Simulation summary

| crystal | space group | functional | result |
|---|---|---|---|
| WFeRhIr | I-4m2 | r2SCAN | ⟨V_Bader⟩(W) 13.3 Å^3; ⟨V_Bader⟩(Fe) 10.2 Å^3; ⟨V_Bader⟩(Rh) 14.8 Å^3; ⟨V_Bader⟩(Ir) 17.4 Å^3 |
| Pd4Cu3Ag | P4/mmm | r2SCAN | ⟨V_Bader⟩(Pd) 15.9 Å^3; ⟨V_Bader⟩(Cu) 11.2 Å^3; ⟨V_Bader⟩(Ag) 14.9 Å^3 |
| Rb2Ni2CoS4 | Fmmm, orthorhombic | r2SCAN | ⟨V_Bader⟩(Rb) 27.2 Å^3; ⟨V_Bader⟩(Ni) 13.8 Å^3; ⟨V_Bader⟩(Co) 13.6 Å^3; ⟨V_Bader⟩(S) 26.4 Å^3 |
| FeNbSe2 | P21/c, monoclinic | r²SCAN+rVV10 | ⟨V_Bader⟩(Fe) 11.8 Å^3; ⟨V_Bader⟩(Nb) 14.3 Å^3; ⟨V_Bader⟩(Se) 27.5 Å^3 |
| CePd2Sn4 | Cmcm, orthorhombic | r2SCAN | ⟨V_Bader⟩(Ce) 23.1 Å^3; ⟨V_Bader⟩(Pd) 20.2 Å^3; ⟨V_Bader⟩(Sn) 24.4 Å^3 |
| Sc4Ni2InGe4 | C2/m, monoclinic | r2SCAN | ⟨V_Bader⟩(Sc) 11.6 Å^3; ⟨V_Bader⟩(Ni) 14.5 Å^3; ⟨V_Bader⟩(In) 25.6 Å^3; ⟨V_Bader⟩(Ge) 22.3 Å^3 |
| Y3Si5 | Fdd2 | r2SCAN | ⟨V_Bader⟩(Y) 15.7 Å^3; ⟨V_Bader⟩(Si) 22.9 Å^3 |
| Ba8Sr3CaW4O24 | P-1 | r2SCAN | ⟨V_Bader⟩(Ba) 23.6 Å^3; ⟨V_Bader⟩(Sr) 15.3 Å^3; ⟨V_Bader⟩(Ca) 11.2 Å^3; ⟨V_Bader⟩(W) 8.5 Å^3; ⟨V_Bader⟩(O) 14.3 Å^3 |